DFT results

When SrMgPH (space group R-3m, No. 166) is calculated with r²SCAN, the hole mass (in the ab plane) is 0.97 m_e and the hole mass (along c) is 0.83 m_e.
When MoTe4Br (space group P-1, No. 2) is calculated with r2SCAN+rVV10, the hole mass (at 17° from the normal to the ac plane) is 0.71 m_e, the hole mass (at 10° from [101]) is 1.2 m_e and the hole mass (at 24° from [10−1]) is 1.7 m_e.
We ran r2SCAN+rVV10 on C8H20N6S2 (space group Cc, No. 9) and found that its hole mass (at 4° from a) is 24 m_e and its hole mass (along b) is 40 m_e.
We ran r²SCAN on K3BeF5 (space group I4/mcm, No. 140) and found that its hole mass (in the ab plane) is 4.9 m_e and its hole mass (along c) is 18 m_e.
We ran r2SCAN+rVV10 on RbGd2AgS4 (space group Cmcm) and found that its hole mass (along a) is 0.42 m_e, its hole mass (along c) is 1.5 m_e and its hole mass (along b) is 6.2 m_e.
When Sr2ZnRhO6 (space group R-3, No. 148) is calculated with r²SCAN, the hole mass (in the ab plane) is 2.5 m_e and the hole mass (along c) is 2.0 m_e.
When CsPdHBr6 (space group P-1, No. 2) is calculated with r2SCAN+rVV10, the hole mass (at 25° from [110]) is 0.99 m_e, the hole mass (at 2° from c) is 2.2 m_e and the hole mass (at 5° from [1−10]) is 31 m_e.
When TlWOCl4 (space group C2/m, No. 12) is calculated with r2SCAN+U+rVV10, the hole mass (at 19° from [10−1]) is 1.2 m_e, the hole mass (at 8° from [101]) is 2.6 m_e and the hole mass (along b) is 2.7 m_e.